Simulation summary

The (10-10) surface of Ti2GaC MAX phase (P63/mmc) was studied in DFT-r2SCAN, where its work function equals 3.96 eV.

monoclinic Ta₂MoSeS₅ (No. 8) was studied in r²SCAN+rVV10, where its layer strain when freed equals 0.0 %, its layer spacing in the crystal equals 6.18 Å and its shortest contact between layers equals 3.50 Å.

trigonal MgZn₂F₆ (No. 162) (evaluated at temperature T = 600 K) was studied in DFT-r2SCAN, where its lattice thermal conductivity (a) equals 3.1 W/(m K), its lattice thermal conductivity (b) equals 3.1 W/(m K) and its lattice thermal conductivity (c) equals 3.0 W/(m K).

A randomly substituted solid solution of HfMn₁.₅Al₀.₅ (No. 194) was studied in DFT-r2SCAN, where its energy of formation equals -0.29 eV per atom.

InNpBr4 (C2/c) was studied in r²SCAN+rVV10 shifted to the HSE06 gap, where its refractive index at 589 nm (along b) equals 2.00, its refractive index at 589 nm (at 61° from a) equals 2.01 and its refractive index at 589 nm (at 23° from c) equals 2.08.

Within DFT-r2SCAN, Sr2CuCrO3S (Pmmn) (spins up-up-down-down) is found to have a largest spin moment on one atom of 2.618 μB and an energy relative to the parallel start of -4.874 meV per Cr atom.

tetragonal CaNpRh₅P₂ (No. 123) was studied in DFT-r2SCAN, where its net moment equals 0.00 μB per atom.

Ti5VGa6 (Immm) was studied in DFT-r2SCAN, where its largest spin moment within a sphere equals 1.05 μB.

Within DFT-r2SCAN, cubic NaAg₃TiTe₄ (No. 215) is found to have a volume of 31.7 Å³ per atom.

Within r²SCAN+U and HSE06, triclinic FeSc₂TiO₆ (No. 1) is found to have an electronic permittivity of 4.65, an ionic permittivity of 16.4, a refractive index of 2.16, a birefringence of 0.053, a reflectance below the gap of 0.134 and an electronic polarisability of 14.6 Å³ per formula unit.

tetragonal Y₂IrPdC (No. 123) was studied in DFT-r2SCAN, where its plasma frequency equals 4.87 eV, its rms Fermi velocity equals 6.78 ×10⁵ m/s, its resistivity times mean free path equals 14.6 ×10⁻¹⁶ Ω m², its lowest plasma frequency equals 3.72 eV, its highest plasma frequency equals 6.59 eV and its resistivity times mean free path along best axis equals 8.51 ×10⁻¹⁶ Ω m².

orthorhombic SrAu₂SiSe₄ (No. 23) was studied in r²SCAN+rVV10, where its elastic constant (C44) equals 6.6 GPa, its elastic constant (C55) equals 15.9 GPa and its elastic constant (C66) equals 8.6 GPa.

orthorhombic ordered Hf₀.₅Ti₁.₅Zr₂N (No. 69) was studied in DFT-r2SCAN, where its density of states within about 0.4 eV of the Fermi level equals 0.875 states/eV per atom, its highest zone-centre vibration of the computed cell equals 527.5 cm⁻¹ and its energy of mixing from Hf2Zr2N and Ti2Zr2N in the P4/mmm structure equals 5.920 meV/atom.

Within SCAN, tetragonal TaRe₂Ga (No. 123) is found to have a volume of 14.9 Å³ per atom.

Within r²SCAN+rVV10, orthorhombic CdGaSbTe (No. 29) is found to have a density of 5.72 g/cm³, an energy above competing phases of 35 meV/atom and a cohesive energy of 2.74 eV/atom.

tetragonal TaMnPd₆ (No. 123) (pressure: 10 GPa) was studied in DFT-HSE06, where its net moment equals 0.59 μB per atom.

hexagonal MoRhP₂ (No. 194) was studied in DFT-r2SCAN, where its resistivity times mean free path along worst axis equals 13.7 ×10⁻¹⁶ Ω m².

Ba2MgPt2Sn3 (Cm) was studied in DFT-r2SCAN, where its colour CIELAB (L*) equals 73, its colour CIELAB (a*) equals 0.00, its colour CIELAB (b*) equals 3 and its colour CIELAB (C*) equals 3.

Within DFT-r2SCAN, tetragonal SrMg₂Ag₄ (No. 139) is found to have an interband ε2 (0.5 eV) of 37, an interband ε2 (0.75 eV) of 43, an interband ε2 (1 eV) of 46, an interband ε2 (1.25 eV) of 44, an interband ε2 (1.5 eV) of 27 and an interband ε2 (2 eV) of 8.9.

orthorhombic ErCd₃ (No. 63) was studied in DFT-r2SCAN, where its permittivity at 633 nm (ε1) equals -8.1 and its permittivity at 633 nm (ε2) equals 16.

hexagonal TaRhCo (No. 194) was studied in DFT-r2SCAN, where its density of states within about 0.2 eV of the Fermi level equals 0.905 states/eV per atom.

monoclinic ordered Ta₀.₅Nb₀.₅Si₂ (No. 12) was studied in DFT-r2SCAN, where its nearest neighbours (Si–Si) equals 2.67 Å, its nearest neighbours (Nb–Si) equals 2.69 Å and its nearest neighbours (Ta–Si) equals 2.69 Å.

Within DFT-r2SCAN, Au2TiAl (Fm-3m) is found to have a bulk modulus of 156 GPa.

a monoclinic RbYP₂O₇(100) slab (No. 14) was studied in DFT-r2SCAN, where its surface energy equals 0.65 J/m².

Within DFT-r2SCAN, cubic AgZr₄S₈ (No. 216) is found to have a permittivity at 633 nm (ε1) of 9.7 and a permittivity at 633 nm (ε2) of 1.8.

a monoclinic Cs₂RbCo(CN)₆(101̄) slab (No. 14) (N (out of CN₂) termination above CN (out of CN₂) and N, from the bulk band edges) was studied in DFT-HSE06, where its surface electron affinity equals 1.80 eV.

Al5P3As2 (Imm2) was studied in DFT-HSE06, where its volume equals 21.4 Å³ per atom.

Within r²SCAN+rVV10, orthorhombic Cs₂Ni₃Se₄ (No. 69) (evaluated at temperature T = 300 K) is found to have a frequency below which heat is carried (50%) of 40 cm-1 and a frequency below which heat is carried (90%) of 108 cm-1.

Within DFT-HSE06, monoclinic CaGe(PO₄)₂ (No. 12) is found to have a calculated band gap of 6.27 eV.

Within DFT-HSE06, trigonal V₂TiSiC₄ (No. 156) (uniaxial [0001] strain of +1.5%) is found to have a lowest optical phonon at the zone centre (negative if imaginary) of 105.5 cm⁻¹.

Within rev-vdW-DF2, Ge2Te3 (R-3m) is found to have a depth of a free layer's highest filled level below the vacuum's of 5.10 eV, a step in the vacuum level across a free layer of 0.00 eV, a calculated excess of a free layer's band gap over the crystal's of 0.00 eV and a net moment of a free layer of 0 μB per nm².

Within DFT-r2SCAN, PtO(PO4) (C2/c) is found to have a bulk modulus of 101 GPa.